crystal	symmetry	functional	result
double perovskite Ba₂YBiO₆	-	r2SCAN+rVV10	unit-cell volume (40 atoms) 630.4 Å³
Ti₂Nb₂MoC₅	R-3m	LDA	unit-cell volume (hexagonal axes, Z = 3) 308.6 Å³; volume per atom 10.29 Å³
Ba₂HgBiSb	P2₁/m	r²SCAN	unit-cell volume (10 atoms) 394.2 Å³
irarsite (IrAsS)	P2₁3	r2SCAN+rVV10	unit-cell volume 194.5 Å³; number of formula units Z 4
Ta₅Se₈	R3m	r2SCAN+rVV10	unit-cell volume (hexagonal axes) 802.2 Å³; number of atoms in the cell 39; volume per atom 20.57 Å³
Cs₂Ca₂PAs	P4mm	r²SCAN	unit-cell volume 216.8 Å³; number of atoms in the cell 6
Pb₄At₇I	Cm	rVV10	unit-cell volume 1077 Å³; number of atoms in the cell 24; volume per atom 44.89 Å³
Pb₃Si₁₃	R3m	PET-OMat-S (machine-learned potential)	unit-cell volume (hexagonal axes) 1141 Å³; number of atoms in the cell 48
CoNiGa2	P4mm	GGA-PBEsol	unit-cell volume 140.0 Å³; number of formula units Z 3
BePdO2	P42/mmc	r²SCAN	unit-cell volume (8 atoms) 76.00 Å³
MgZn7Si4	P-43m	PET-OMat-S (machine-learned potential)	unit-cell volume (12 atoms) 212.7 Å³
K₂NaAlO₃	Cmme	r²SCAN	unit-cell volume 424.8 Å³; number of atoms in the cell 28; volume per atom 15.17 Å³